Computed values

* ZnS (zinc(II) sulfide) in Cm, Si_{S} (site 4 of 5), 1/20 substitution: r2SCAN+D3(BJ)-ATM (remark: doubtful) substitution energy 4.84 eV
* 4Hc-tantalum(IV) selenide, I_{Se} (site 2 of 4), 1/24 substitution: rev-vdW-DF2 (remark: doubtful: it includes the strain energy of another functional's geometry) substitution energy 0.09 eV
* barium palladium telluride BaPdTe in P63/mmc, Y_{Ba}, 1/8 substitution: r2SCAN+D3(BJ) substitution energy 1.59 eV
* Hf2CN in R3m, B substituting for C, 1 in 7: DFT-r2SCAN substitution energy 1.55 eV
* PbSnSSe in P2/m, Bi_{Pb} (next to 4 S and 2 Se), 1/8 substitution: DFT-r2SCAN (remark: doubtful: the cells may differ in a second way, such as a distortion that only some of them made, so their differences needn't come from the stated change) substitution energy 0.93 eV
* 6R-tantalum disulphide in R3m, Ti_{Ta} (site 1 of 2), 1/8 substitution: DFT (LDA) (remark: doubtful: it includes the strain energy of another functional's geometry) substitution energy -0.92 eV
* Hf5TiC3N3 in P3m1, B_{N} (site 2 of 3), 1/9 substitution: DFT-PBEsol substitution energy 2.39 eV
* Li3RhH4 in Cmcm, Co substituting for Rh, 1 in 8: DFT-PBEsol substitution energy 1.16 eV
* vanadium tantalum niobium carbide VTa4NbC6 in P3m1, Mn_{V}, 1/4 substitution: DFT (LDA) (remark: doubtful: it includes the strain energy of another functional's geometry) substitution energy 2.24 eV
* Cu3N in Pm-3m, Na substituting for Cu, 1 in 24: DFT (LDA) (remark: doubtful: it includes the strain energy of another functional's geometry) substitution energy -0.35 eV
* Mo3Te4 in R-3, Ti substituting for Mo, 1 in 12: vdW-DF2 (remark: doubtful: it includes the strain energy of another functional's geometry) substitution energy -0.68 eV
* Sc6SeS5 in C2/m, O_{S} (site 2 of 3), 1/20 substitution: r2SCAN+D3(BJ) substitution energy -0.49 eV
* trigonal BaSi2 in P-3m1, W substituting for Ba, 1 in 9: rev-vdW-DF2 (remark: doubtful: it includes the strain energy of another functional's geometry) substitution energy 4.27 eV
* GeSi5C5Sn in P3, P_{Si} (site 1 of 3), 1/15 substitution: DFT-PBEsol substitution energy 1.52 eV
* Cs3BP2 in C2/c, Se_{P}, 1/8 substitution: DFT-HSE06 (remark: doubtful: it includes the strain energy of another functional's geometry) substitution energy 0.32 eV
* magnesium mercury telluride MgHgTe2 in I-42d, Cl_{Te}, 1/20 substitution: DFT-r2SCAN (remark: doubtful) substitution energy -0.46 eV
* gallium germanide Ga8Ge in C2/m, Zn_{Ga} (next to 8 Ga and 1 Ge), 1/24 substitution: MACE-MPA-0 (machine-learned potential) (remark: doubtful) substitution energy 0.10 eV
* ZnFePO5 in P-1, As_{P}, 1/4 substitution: DFT-PBEsol substitution energy 3.74 eV
* Y-Ru-In compound Y6RuIn2 in P31m, Gd_{Y} (14-fold site), 1/18 substitution: DFT-r2SCAN (remark: doubtful: it includes the strain energy of another functional's geometry) substitution energy -0.13 eV
* Mg-Ag-Ga compound Mg3Ag2Ga9 in C2/m, Pb_{Ag}, 1/4 substitution: DFT-HSE06 substitution energy 1.43 eV
* Sn2Ge5Si5 in P-4m2, Sb substituting for Sn, 1 in 4: PET-OMat-S (machine-learned potential) substitution energy 0.47 eV
* zirconium molybdenum carbide Zr2Mo2C3 in P-1, B_{C} (next to 3 Mo and 3 Zr), 1/15 substitution: PET-OMat-S (machine-learned potential) substitution energy 0.32 eV
* TiRh3 in Pm-3m, Re substituting for Ti, 1 in 8: PET-OMat-S (machine-learned potential) substitution energy 1.85 eV
* lithium calcium antimonide LiCaSb in Pnma, Cd_{Li}, 1/8 substitution: LAK (remark: doubtful: it includes the strain energy of another functional's geometry) substitution energy 1.55 eV